Calculated properties

- SrCu3InTe4 (Ama2): PBEsol volume of the conventional unit cell (36 atoms) 968.3 Å³, volume per atom 26.90 Å³
- ZrMoC2 (P4/mmm): WC unit cell volume 45.22 Å³, number of atoms in the cell 4
- NdNi9In2 (P4/mbm): PBE cell volume V 332.4 Å³, number of atoms in the cell 24
- antifluorite Mg2Sn (Fm-3m): PBEsol cell volume 307.0 Å³, number of formula units Z 4, volume per atom 25.59 Å³
- V3CP (Pnma): r2SCAN unit cell volume 221.2 Å³, number of atoms in the cell 20
- Al3InAs4 (P-43m): LDA cell volume 187.8 Å³, number of formula units Z 1
- Ag2ZnGeTe4 (I-42m): MACE-MPA-0 (machine-learned potential) cell volume (16 atoms) 508.0 Å³
- Mn5Ge (Cmmm): r2SCAN volume of the unit cell 167.2 Å³, number of formula units Z 2, volume per atom 13.93 Å³
- paracelsian (BaAl2Si2O8): r2SCAN unit-cell volume (52 atoms) 748.8 Å³
- KI3 (I4/mmm): vdW-DF unit cell volume 360.7 Å³, number of formula units Z 2
- ordered Hf0.25Ti0.75O2 (C2/m): AM05 unit cell volume (24 atoms) 261.2 Å³
- B1 SiC: non-SCC DFTB (tight binding) cell volume 91.06 Å³, number of atoms in the cell 8